elpasolite Cs₂KCoF₆ | r2SCAN | volume of the unit cell: 725.5 Å³ | number of formula units Z: 4
Pt₂CoNi (C2/m) | SevenNet-l3i5 (machine-learned potential) | volume of the unit cell: 108.6 Å³ | number of atoms in the cell: 8 | volume per atom: 13.58 Å³
TiWPtCu (Pmmm) | r2SCAN+rVV10 | volume of the unit cell (4 atoms): 57.36 Å³ | volume per atom: 14.34 Å³
Ni₄SnSiO₈ (F-43m) | TM | volume of the unit cell (56 atoms): 575.1 Å³
HfTaFe4 (P-3m1) | r2SCAN+rVV10 | volume of the unit cell (12 atoms): 166.2 Å³
AlGa₄PAs₄ (Cm) | PBE | volume of the unit cell: 461.8 Å³ | number of formula units Z: 2
tritungsten carbide (W₃C) (Pnma) | PET-OMat-S (machine-learned potential) | volume of the unit cell (Z = 4): 211.0 Å³
strontium metaplumbate (SrPbO₃) (R-3c) | PBEsol | volume of the unit cell (hexagonal axes): 443.0 Å³ | number of atoms in the cell: 30 | volume per atom: 14.77 Å³
YInGaAlAs4 (Pm) | PET-OMAD-S (machine-learned potential) | volume of the unit cell (Z = 1): 212.0 Å³ | volume per atom: 26.51 Å³
Ag4Hg2Si2Te5Se3 (P1) | r2SCANh+SOC | volume of the unit cell: 469.0 Å³ | number of atoms in the cell: 16
TiSn₂V₂S₆ (C2/m) | r2SCAN | volume of the unit cell (Z = 2): 464.2 Å³
Hf₃ZrC₂N₂ (Cmmm) | PBEsol | volume of the unit cell: 190.7 Å³ | number of atoms in the cell: 16 | volume per atom: 11.92 Å³
Na₃PbIn₃Br₈ (R-3m) | r2SCAN+rVV10 | volume of the unit cell (hexagonal axes): 1452 Å³ | number of formula units Z: 3
wurtzite beryllium telluride | SevenNet-l3i5 (machine-learned potential) | volume of the unit cell (Z = 2): 91.70 Å³
InZnH₃ (Pm-3m) | PBE | volume of the unit cell: 57.80 Å³ | number of atoms in the cell: 5
Sr3V2MoGe3 (Pmmn) | r2SCAN | volume of the unit cell: 430.7 Å³ | number of atoms in the cell: 18